We ran r²SCAN+rVV10 on Rb3CaCe2S6 (C2/m, monoclinic) and found that its average volume of rubidium atoms by Bader partitioning is 27.9 Å³, its average volume of calcium atoms by Bader partitioning is 13.8 Å³, its average volume of cerium atoms by Bader partitioning is 19.4 Å³ and its average volume of sulfur atoms by Bader partitioning is 34.2 Å³. When C10H7F2MnO2 (P-1) is calculated with r²SCAN+rVV10, the average volume of manganese atoms by Bader partitioning is 8.5 Å³, the average volume of hydrogen atoms by Bader partitioning is 6.2 Å³, the average volume of carbon atoms by Bader partitioning is 10.2 Å³, the average volume of oxygen atoms by Bader partitioning is 19.3 Å³ and the average volume of fluorine atoms by Bader partitioning is 15.1 Å³. When gold(III) selenide (C2/c, monoclinic) is calculated with r²SCAN+rVV10, the average volume of gold atoms by Bader partitioning is 22.7 Å³ and the average volume of selenium atoms by Bader partitioning is 25.8 Å³. When Ba2RhPdGe (P4/nmm, tetragonal) is calculated with r2SCAN, the average volume of barium atoms by Bader partitioning is 30.6 Å³, the average volume of rhodium atoms by Bader partitioning is 20.3 Å³, the average volume of palladium atoms by Bader partitioning is 38.8 Å³ and the average volume of germanium atoms by Bader partitioning is 26.4 Å³.